Calculated properties

| formula | space group | theory | result |
|---|---|---|---|
| U3F12·H2O | No. 8 | r2SCAN+U | U spin moment magnitude (with SOC) 1.59 μ_B; total spin mag. moment incl. SO coupling 5.68 μB per formula unit |
| CsScPuBr6 | No. 149 | r2SCAN+U | Sc spin moment magnitude (with SOC) 0.31 μ_B; Pu spin moment magnitude (with SOC) 5.10 μ_B; total spin mag. moment incl. SO coupling 5.86 μB per formula unit |
| BiCmRu2O7 | Imma | r²SCAN | Cm spin moment magnitude (with SOC) 6.08 μ_B; Ru spin moment magnitude (with SOC) 1.06 μ_B |
| TaFeCo | No. 74 | r²SCAN | Ta spin moment magnitude (with SOC) 0.23 μ_B; Fe spin moment magnitude (with SOC) 2.36 μ_B; Co spin moment magnitude (with SOC) 1.28 μ_B; total spin mag. moment incl. SO coupling 3.08 μB per formula unit |
| CrNi3Sb4 | P-3m1 | r²SCAN | Cr spin moment magnitude (with SOC) 3.38 μ_B; total spin mag. moment incl. SO coupling 3.77 μB per formula unit |
| TaVRu | No. 107 | r²SCAN | V spin moment magnitude (with SOC) 0.48 μ_B |
| Rb3CeAc2Te6 | No. 12 | r2SCAN+rVV10 | Ce spin moment magnitude (with SOC) 1.04 μ_B; total spin mag. moment incl. SO coupling 0.99 μB per formula unit |
| Hf3NbV8 | No. 160 | r²SCAN | Nb spin moment magnitude (with SOC) 0.17 μ_B; total spin mag. moment incl. SO coupling 2.46 μB per formula unit |
| Zr6MnAu2 | No. 189 | r²SCAN | Zr spin moment magnitude (with SOC) 0.14 μ_B; Mn spin moment magnitude (with SOC) 2.06 μ_B; total spin mag. moment incl. SO coupling 0.32 μB per formula unit |
| UNp2O6 | No. 71 | r2SCAN+U | U spin moment magnitude (with SOC) 1.59 μ_B; Np spin moment magnitude (with SOC) 2.56 μ_B; total spin mag. moment incl. SO coupling 7.63 μB per formula unit |
| CaNi2TeO6 | No. 146 | r2SCAN+U | Ni spin moment magnitude (with SOC) 1.68 μ_B |
| HfTiMnFe | No. 99 | r²SCAN | Hf spin moment magnitude (with SOC) 0.45 μ_B; Ti spin moment magnitude (with SOC) 0.94 μ_B; Mn spin moment magnitude (with SOC) 3.20 μ_B; Fe spin moment magnitude (with SOC) 1.87 μ_B; total spin mag. moment incl. SO coupling 2.75 μB per formula unit |
| tetragonal Heusler Rh2FeSb | - | r²SCAN | Rh spin moment magnitude (with SOC) 0.25 μ_B; Fe spin moment magnitude (with SOC) 3.21 μ_B; total spin mag. moment incl. SO coupling 3.60 μB per formula unit |
| Rb2NiIO6 | No. 12 | r²SCAN | Ni spin moment magnitude (with SOC) 0.81 μ_B |
| CrRhPt | No. 107 | r²SCAN | Cr spin moment magnitude (with SOC) 2.60 μ_B |
| CrWF6 | No. 148 | r2SCAN+U | Cr spin moment magnitude (with SOC) 2.36 μ_B; W spin moment magnitude (with SOC) 1.49 μ_B |